{"compound": "ordered Ga1.5Al0.5O3", "space_group": "P-1, triclinic", "method": "r2SCAN", "thermal expansion at 300 K (a) [ppm/K]": 6.5, "thermal expansion at 300 K (b) [ppm/K]": 3.2, "thermal expansion at 300 K (c) [ppm/K]": 6.3}